hafnium aluminum silicide (Hf2AlSi2) (Immm), Se as a dilute alloying solute
functional: r2SCAN
remark: it replaces Si
enthalpy of solution at saturation: 3.21 eV
relaxation volume ΔV_rel: 3.9 Å³ per solute atom

Fe4Sb2O(CO2)2F20 (P1)
functional: r2SCAN+U+rVV10
G: 9 GPa
Young's modulus: 23 GPa

Ba2Pd4AuGe3 (P-4m2)
functional: r2SCAN
calculated band gap Eg: 0.00 eV

intermetallic Nb14MoPd (P4/mmm)
functional: r2SCAN
interband part of Im ε(ω) at a photon energy of 3 eV: 17
interband part of Im ε(ω) at a photon energy of 5 eV: 17

AsSe2 (C2)
functional: r2SCAN
cell volume per atom: 29.0 Å³ per atom

Zn3PI2Br (Pm)
functional: r2SCAN+SOC
valence-band spin-splitting energy: 0.00 meV
valence-band spin-splitting coefficient α: 0.07 eV Å
SOC-induced conduction-band spin splitting: 0.00 meV
coefficient α of the linear-in-k spin splitting in the conduction band: 0.06 eV Å

C15H18Cl2O (C2)
functional: r2SCAN+rVV10
conduction-band effective mass at 14° from the normal to the (001) plane: 3.2 m0
electron mass 14° off the a-axis: 9.1 m0
electron effective mass along the b axis: 35 m0

intermetallic SrPd4Pt2 (I4/mmm)
functional: r2SCAN
formation energy per atom: -0.36 eV/atom

manganese phosphorus triselenide (R-3), (10-11) slab, Se termination above Mn, Se, Se and P, from the bulk band edges
functional: r2SCAN+rVV10
VBM depth below vacuum: 5.26 eV

barium iron tantalate (Fm-3m)
functional: GW (G0W0 from r2SCAN)
calculated band gap Eg: 3.45 eV

silver(II) hexafluoroantimonate (P-1), +1.6% biaxial strain in the (001) plane, other dimensions held
functional: r2SCAN+D3(BJ)
remark: doubtful: the average over energy may be far from the value at the Fermi level itself, and can even change the other way
density of states within about 0.4 eV of the Fermi energy: 0.205 states/eV per atom

SrBiO3 (P21/c), holes
functional: r2SCAN+SOC
remark: The undoped crystal's own electrons and holes change the coefficient by 10 μV/K or more up to 10¹⁸ per cm³ at 600 K and up to 10¹⁹ at 900 K, and the second set's often at heavier doping and lower temperature too. Those values, of which some even have their sign reversed, hang on the gap, and on giving electrons and holes the same relaxation time. r2SCAN usually makes a gap too narrow. HSE06 gives these bands a gap of 1.06 eV
thermoelectric power at 300 K and a carrier density of 1e+18 cm⁻³: 644 μV/K
thermoelectric power at 300 K and a carrier density of 1e+19 cm⁻³: 446 μV/K
thermoelectric power at 300 K and a carrier density of 1e+20 cm⁻³: 249 μV/K
thermoelectric power at 300 K and a carrier density of 1e+21 cm⁻³: 81 μV/K

intermetallic ScMnPb (P6_3/mmc)
functional: r2SCAN
wavenumber of the lowest-lying optical phonon at the Brillouin zone centre (negative if imaginary): 53.58 cm^-1

CoAsO4 (I4_1md)
functional: r2SCAN+U
crystal density: 6.12 g/cm^3

ZnGeO3(0001)/Ge2As2Te5(0001) heterointerface
functional: r2SCAN+rVV10 with HSE06 band edges
valence band offset (film relative to the substrate): -1.49 eV
conduction band offset (film relative to the substrate): 2.52 eV

intermetallic NiPt5Al2 (Pbam)
functional: r2SCAN
DOS at EF with SOC: 0.48 per eV per atom
atomisation energy per atom including spin-orbit effects: 5.38 eV/atom